## BiLa3O7 [Cmcm]
r2SCAN shifted to the HSE06 gap results
refractive index along the a axis at 589 nm: 2.14
refractive index at 589 nm for light polarized along b: 2.15
index of refraction along c at a wavelength of 589 nm: 2.14

## RbMnF4·H2O [C2/c], (101) surface plane, top layer H (out of FH), then Rb, F (out of FH) and O
r2SCAN+U results
displacement of surface hydrogen atoms away from the middle of the slab: -0.05 angstrom

## CsCrCl3 (cesium chromium trichloride) [C2/c]
r2SCAN+U+rVV10 results
elastic constant C46: 0.4 GPa

## ZrGe/InP(110) interface
r²SCAN results
interfacial energy per unit area (γ_int): 0.57 J/m^2

## GaIn2CeI6 [R3]
HSE06 results
computed electronic band gap: 3.00 eV

## Sn3WO6 [C2/c]
r2SCAN+rVV10 results
electric field gradient (EFG) V_zz at tungsten nuclei: 24.5 ×10²¹ V/m²
asymmetry parameter η of the W EFG tensor: 0.12

## InGaZnO4 (IGZO) [P2/m], pair made of a N dopant on an O site and a W dopant on an In site (N_O–W_In), ordered arrangement of the alloy atoms
HSE06 results
total magnetization for charge state q = +2: 0 Bohr magnetons
total magnetization for charge state q = +1: 1 Bohr magnetons

## orthorhombic antimony selenide [Pnma], (001) surface plane, top layer Se, then Sb
r2SCAN+rVV10 results
displacement of surface selenium atoms away from the middle of the slab: 0.05 angstrom